Computed values

Compound & Space group & Case & Theory & Remark & Result \\
\hline
Ag$_{2}$SrSiSe$_{2}$S$_{2}$ & C2, monoclinic & - & r2SCAN + SOC & The undoped crystal's own electrons and holes change the coefficient by 10 μV/K or more up to 10¹⁸ per cm³ at 900 K, and the second set's often at heavier doping and lower temperature too. Those values hang on the gap, and on giving electrons and holes the same relaxation time. r2SCAN usually makes a gap too narrow. HSE06 gives these bands a gap of 1.35 eV & undoped conductivity over relaxation time (600 K) 0.00060 ×10¹⁸ per Ω m s; undoped conductivity over relaxation time (900 K) 0.017 ×10¹⁸ per Ω m s \\
CaCoCH & P4/nmm, tetragonal & - & r2SCAN & - & energy of formation -0.25 eV per atom \\
BaAg6As2 & P4/mmm & - & r2SCAN & - & electrons per atom (filled shells, Ba 5p) 6.0; band centre from the Fermi level (filled shells, Ba 5p) -13.75 eV; electrons per atom (filled shells, Ag 4d) 9.9; band centre from the Fermi level (filled shells, Ag 4d) -4.71 eV; electrons per atom (filled shells, As 4s) 1.8; band centre from the Fermi level (filled shells, As 4s) -10.72 eV \\
GaPt$_{6}$Ba$_{2}$B & R$\bar{3}$m, rhombohedral & - & r2SCAN & - & mean Bader charge (Ba) 1.32 e; mean Bader charge (Pt) -0.57 e; mean Bader charge (Ga) 0.56 e; mean Bader charge (B) 0.24 e \\
Rb2SrCuF6 & I4/mmm & - & r2SCAN & - & energy above hull 68 meV/atom; cohesive energy 4.23 eV/atom; density 4.29 g/cm³ \\
C$_{12}$H$_{21}$NO & P2$_{1}$, monoclinic & - & r2SCAN+rVV10 & - & gap slope with pressure -54.3 meV/GPa; calculated gap slope with log volume 0.58 eV; calculated least direct gap slope with log volume -0.33 eV; hydrostatic bulk modulus 10.8 GPa \\
Rb2SnP2 & Ibam & - & r2SCAN+rVV10 & - & field gradient Vzz (Rb) 4.77 ×10²¹ V/m²; field gradient's asymmetry (Rb) 0.86; quadrupole coupling size (Rb) 15.4 MHz; highest NQR line (Rb) 8.61 MHz; field gradient Vzz (Sn) -1.78 ×10²¹ V/m²; field gradient's asymmetry (Sn) 0.05 \\
rhombohedral LaAlO3 & R-3c & La vacancy, in the growth that favours it most & r2SCAN with HSE06 band edges & - & formation energy with Fermi level in mid gap 0.31 eV \\